First-principles data

With r2SCAN shifted to the HSE06 gap with spin–orbit coupling, we obtain for Li2HgI4 (I-42m) a calculated optical absorption onset relative to E$_g$ of 0.02 eV, a direct optical absorption onset E$_{onset}$ at 10 μm⁻¹ of 3.25 eV, a 589 nm absorption coefficient due to k-conserving transitions of 0.00 per μm and an ideal PCE at 0.5 μm absorber thickness (direct transitions only) of 7.7 %.
With r2SCAN+rVV10 shifted to the HSE06 gap, we obtain for Ga2S3 (R-3m) a calculated optical absorption onset relative to E$_g$ of 0.49 eV, a direct optical absorption onset E$_{onset}$ at 10 μm⁻¹ of 1.99 eV, a 589 nm absorption coefficient due to k-conserving transitions of 11 per μm and an ideal PCE at 0.5 μm absorber thickness (direct transitions only) of 19.1 %.
With r2SCAN+U shifted to the HSE06 gap, we obtain for wolframite-type ReMnO$_4$ (P2/c) a calculated optical absorption onset relative to E$_g$ of 0.11 eV, a direct optical absorption onset E$_{onset}$ at 10 μm⁻¹ of 1.78 eV, a 589 nm absorption coefficient due to k-conserving transitions of 23 per μm and an ideal PCE at 0.5 μm absorber thickness (direct transitions only) of 27.7 %.
Calculations on SnScCuS$_3$ (P2$_1$/m) with r2SCAN shifted to the HSE06 gap yield a calculated optical absorption onset relative to E$_g$ of 0.46 eV, a direct optical absorption onset E$_{onset}$ at 10 μm⁻¹ of 2.65 eV, a 589 nm absorption coefficient due to k-conserving transitions of 0.45 per μm and an ideal PCE at 0.5 μm absorber thickness (direct transitions only) of 15.6 %.